With r²SCAN+rVV10, we obtain for Na3Sr2US6 (C2/m, monoclinic) a mean net atomic charge of Na from Bader analysis of 0.86 e, a mean net atomic charge of Sr from Bader analysis of 1.51 e, a mean net atomic charge of U from Bader analysis of 2.20 e and a mean net atomic charge of S from Bader analysis of -1.30 e.
Calculations on NaCoNbSe3 (P21/m, monoclinic) with r²SCAN shifted to the HSE06 gap yield a refractive index n_b at 589 nm of 3.04, an index of refraction at 589 nm along a principal axis tilted 22° from a of 2.79 and an index of refraction at 589 nm for light polarized 42° from the c-axis of 4.31.
With r²SCAN+U, we obtain for K2NpO2Cl4 (C2/m, monoclinic) a NN Np–O separation of 1.75 angstrom, a NN Np–Cl separation of 2.67 angstrom and a NN K–Cl separation of 3.25 angstrom.
With DFT-r2SCAN, we obtain for DyRh2Si2 (I4/mmm, tetragonal) a ħω_p of 4.4 eV, a v_F,rms of 0.52 ×10⁶ m/s, a ħω_ln of 22 meV, a λ-weighted rms phonon frequency √⟨ω²⟩ of 30 meV, an electron-phonon coupling constant λ times mean square phonon energy of 310 meV² and a phonon energy at which the cumulative electron-phonon coupling λ(ω) reaches half its total of 20 meV.
With HSE06+BSE, we obtain for GeBr4 (I-42m, tetragonal) a binding energy of the first direct exciton of 2.214 eV and an optical gap (lowest bright exciton) of 2.926 eV.
Calculations on C24H26N4Ni2O16 (P-1, triclinic) with r²SCAN+rVV10 yield an energy above hull (E_hull) of 219 meV per atom, an E_coh per atom of 4.94 eV per atom and a density ρ of 1.83 g cm⁻³.
Calculations on electrons in CuIn3P2Te2 (P-4m2) with r²SCAN + spin-orbit coupling (remark: The undoped crystal's own electrons and holes change the coefficient by 10 μV/K or more up to 10¹⁸ per cm³ at 600 K and up to 10¹⁹ at 900 K, and the second set's often at heavier doping and lower temperature too. Those values hang on the gap, and on giving electrons and holes the same relaxation time. r2SCAN usually makes a gap too narrow. HSE06 gives these bands a gap of 0.66 eV) yield a thermoelectric power at 300 K and a carrier density of 1e+18 cm⁻³ of -139 uV/K, a thermoelectric power at 300 K and a carrier density of 1e+19 cm⁻³ of -50 uV/K and a thermoelectric power at 300 K and a carrier density of 1e+20 cm⁻³ of -47 uV/K.
Calculations on ScTiNiIr (F-43m, cubic) with DFT-r2SCAN yield a mean net atomic charge of Sc from Bader analysis of 1.57 e, a mean net atomic charge of Ti from Bader analysis of 1.45 e, a mean net atomic charge of Ni from Bader analysis of -0.79 e and a mean net atomic charge of Ir from Bader analysis of -2.23 e.
Calculations on HfGe2 (Fddd, orthorhombic) with DFT-r2SCAN yield a net spin moment of 0.0 μB/atom.
With DFT-HSE06, we obtain for Cu5O2(AsO4)2 (P-1) a maximum absolute site-projected moment within Cu spheres of 0.74 Bohr magnetons and a maximum absolute site-projected moment within O spheres of 0.15 Bohr magnetons.
With DFT-r2SCAN, we obtain for Ca2Sc2Sn2O (I4/mmm, tetragonal) a DOS at E_F with SOC of 0.09 per eV per atom.
With DFT-HSE06, we obtain for Ta(V) in AgVO3 (C2/c, monoclinic) (1 in 8) (remark: doubtful: this method may have relaxed the cell to another structure than the given one) a computed max. energy gap near E_F of 3.578 eV and a computed energy gap between occupied and unoccupied states of 3.578 eV.
Calculations on Ta4AlC3 MAX phase with DFT-r2SCAN yield a relative increase in electrical resistivity with temperature at 300 K of 0.41 % per K, a 77 K resistivity of 6.5 μΩ·cm, a 8 nm wire resistivity at 300 K along the best of three axes of 61 μΩ·cm, a current-weighted average electron MFP ⟨ℓ⟩ at 300 K of 3.8 nm, a Drude scattering time τ at 300 K of 8.0 fs and an electronic thermal conductivity from the Wiedemann–Franz law at 300 K of 15 W/m·K.
Calculations on HfVAl6 (P4/mmm) with PET-MAD-S 1.6 (machine-learned potential) yield a bulk elastic modulus of 118 GPa.
With DFT-r2SCAN, we obtain for Ca3(AsO4)2 (C2/m, monoclinic) a per-atom electron population of the occupied As(4s) states of 0.5, a DOS-weighted average of E − E_VBM over occupied As 4s states of -7.95 eV, a per-atom electron population of the occupied As(4p) states of 1.2, a DOS-weighted average of E − E_VBM over occupied As 4p states of -4.42 eV, a per-atom electron population of the occupied O(2p) states of 5.1 and a DOS-weighted average of E − E_VBM over occupied O 2p states of -2.07 eV.
Calculations on AuF5 (C2/c) with r²SCAN+rVV10 yield a per-atom electron population of the occupied Au(5d) states of 8.0, a band center ε_5d − E_F of occupied Au states of -5.03 eV, a per-atom electron population of the occupied F(2p) states of 5.4 and a band center ε_2p − E_F of occupied F states of -2.46 eV.